potassium bromide (001) (rock salt type) with an indium(101) overlayer by r2SCAN+rVV10 (remark: this method failed a lab check: a work of adhesion's change between two substrates) → work of separation 0.28 J/m², work of adhesion (at most twice the metal's surface energy) 0.28 J/m², contact angle 118 degrees
SrAu2Ga [R-3m] by r²SCAN → formation energy -0.61 eV/atom
lanthanum nickel germanide (La4NiGe3) [Pmm2, orthorhombic] by r²SCAN → formation energy -0.75 eV/atom
Hf6Si2P [P-62m] by r²SCAN → reflectance (450 nm) 48 %, reflectance (550 nm) 61 %, reflectance (633 nm) 60 %, reflectance (650 nm) 60 %
dysprosium aluminum silicide (Dy2Al3Si2) [C2/m, monoclinic] by r²SCAN → nearest neighbours (Si–Si) 2.37 Å, nearest neighbours (Al–Si) 2.60 Å, nearest neighbours (Dy–Si) 2.88 Å
RbK3Sb2O5 [Cm, monoclinic] by r²SCAN → distance to the next valence band 0.29 eV
Nb5Ga4 intermetallic [P63/mcm, hexagonal], Si_Ga (9-fold site), on 1 of 16 sublattice sites by PET-OMAD-S (machine-learned potential) → substitution energy -0.76 eV
PaV(PO4)2 [P-3m1, trigonal] by HSE06 → sizes of the largest moments within atomic spheres (V) 2.22 μB, sizes of the largest moments within atomic spheres (Pa) 0.89 μB
C14H14N12O6Zn [P-1] by r2SCAN+rVV10 → energy above hull 254 meV/atom, cohesive energy 4.86 eV/atom, density 1.90 g/cm³
Pd2Ga3 intermetallic [P-3m1, trigonal] by r²SCAN → elastic constant (C11) 171 GPa, elastic constant (C12) 82.0 GPa, elastic constant (C13) 85.8 GPa, elastic constant (C33) 232 GPa, elastic constant (C44) 37.6 GPa, elastic constant (C14) -5.2 GPa
K2Se5S4 [P1, triclinic] by r2SCAN+rVV10 → electron mass (at 6° from the normal to the bc plane) 0.82 m_e, electron mass (at 6° from [011]) 1.9 m_e, electron mass (at 19° from [01−1]) 3.8 m_e
CoPt7 intermetallic [Fm-3m, cubic], biaxially strained by +2% in the (001) plane by GGA-PBEsol → computed band gap 0.00 eV